Simulation summary

rhombohedral lithium silver chloride (LiAgCl₂) (space group #166)
functional: GGA-PBE
cell volume V (hexagonal axes, Z = 3): 237.2 Å³
volume per atom: 19.77 Å³

rhombohedral cesium rubidium copper antimonide (CsRb₄CuSb₂) (space group #166)
functional: GGA-PBEsol
cell volume V (hexagonal axes, 24 atoms): 943.4 Å³